compound	space group	method	result
hexagonal Ca$_6$VN$_5$	P6$_3$/mcm	r2SCAN shifted to the HSE06 gap	theoretical absorption threshold measured from the band-gap energy 0.00 eV; photon energy hν at the 10 per micron onset of direct absorption 2.06 eV; ideal solar conversion efficiency of a 0.5 micron thick PV cell without phonon-assisted absorption 21.5 %
orthorhombic Ag$_2$HgSeBr$_2$	Cmc2$_1$	r2SCAN+rVV10 shifted to the HSE06 gap	theoretical absorption threshold measured from the band-gap energy 0.39 eV; photon energy hν at the 10 per micron onset of direct absorption 3.28 eV; absorption coefficient at 589 nm from direct transitions 0.00 per μm; ideal solar conversion efficiency of a 0.5 micron thick PV cell without phonon-assisted absorption 9.7 %
monoclinic manganese antimony telluride	C2/m	r2SCAN+rVV10 shifted to the HSE06 gap	theoretical absorption threshold measured from the band-gap energy 0.23 eV; photon energy hν at the 10 per micron onset of direct absorption 1.38 eV; absorption coefficient at 589 nm from direct transitions 53 per μm; ideal solar conversion efficiency of a 0.5 micron thick PV cell without phonon-assisted absorption 25.8 %
LaMg2MnN4	Pmn21	r2SCAN shifted to the HSE06 gap	theoretical absorption threshold measured from the band-gap energy 0.09 eV; photon energy hν at the 10 per micron onset of direct absorption 2.51 eV; absorption coefficient at 589 nm from direct transitions 0.00 per μm; ideal solar conversion efficiency of a 0.5 micron thick PV cell without phonon-assisted absorption 18.7 %
Bi4Cu4S9	Pnma	r2SCAN shifted to the HSE06 gap	theoretical absorption threshold measured from the band-gap energy 0.22 eV; photon energy hν at the 10 per micron onset of direct absorption 2.09 eV; absorption coefficient at 589 nm from direct transitions 11 per μm; ideal solar conversion efficiency of a 0.5 micron thick PV cell without phonon-assisted absorption 24.9 %
monoclinic platinum tetrabromide	P2/c	r2SCAN+rVV10 shifted to the HSE06 gap	theoretical absorption threshold measured from the band-gap energy 0.19 eV; photon energy hν at the 10 per micron onset of direct absorption 2.15 eV; absorption coefficient at 589 nm from direct transitions 7.5 per μm; ideal solar conversion efficiency of a 0.5 micron thick PV cell without phonon-assisted absorption 20.5 %
trigonal BaIrTeO$_6$	P312	r2SCAN shifted to the HSE06 gap	theoretical absorption threshold measured from the band-gap energy 0.09 eV; photon energy hν at the 10 per micron onset of direct absorption 2.02 eV; absorption coefficient at 589 nm from direct transitions 11 per μm; ideal solar conversion efficiency of a 0.5 micron thick PV cell without phonon-assisted absorption 21.2 %
monoclinic CsRb$_2$Ge$_2$Cl$_7$	C2/m	r2SCAN+rVV10 shifted to the HSE06 gap	theoretical absorption threshold measured from the band-gap energy 0.00 eV; photon energy hν at the 10 per micron onset of direct absorption 3.22 eV; absorption coefficient at 589 nm from direct transitions 0.00 per μm; ideal solar conversion efficiency of a 0.5 micron thick PV cell without phonon-assisted absorption 14.5 %